Pb3Bi2Se6 [R-3m]
functional: r²SCAN+rVV10
softest optical mode frequency at q = 0 (negative if unstable): 21.61 cm-1

Y2VSbO8 [I-4m2]
functional: PET-OMAD-S (machine-learned potential)
softest optical mode frequency at q = 0 (negative if unstable): 91.89 cm-1
isotropic average of the lattice thermal conductivity tensor at 300 K: 3.259 W/m-K
κ_L (⊥ c, 300 K): 3.009 W/m-K
lattice thermal conductivity parallel to c (300 K): 3.758 W/m-K
isotopically pure lattice thermal conductivity κ_pure at 300 K, averaged over x, y and z: 3.262 W/m-K

C2F6O3 [P-1], under 3 GPa pressure
functional: rVV10
softest optical mode frequency at q = 0 (negative if unstable): 53.78 cm-1

MgYCu4 [F-43m], in the unit cell of MgYCo4
functional: HSE06
softest optical mode frequency at q = 0 (negative if unstable): 120.8 cm-1

SnGe9 [Cm]
functional: PBEsol
softest optical mode frequency at q = 0 (negative if unstable): 52.44 cm-1

HgSn2Se2Te [P3m1]
functional: PET-OMAD-S (machine-learned potential)
softest optical mode frequency at q = 0 (negative if unstable): 56.06 cm-1

WMoSi2C4 [P3m1], +2% strain along [0001], no Poisson relaxation
functional: r²SCAN
softest optical mode frequency at q = 0 (negative if unstable): 77.17 cm-1

InGa6P7 [R3m], under 2 GPa pressure
functional: r²SCAN
softest optical mode frequency at q = 0 (negative if unstable): 41.60 cm-1
average ε_∞: 9.348
long-wavelength index of refraction (isotropic average): 3.057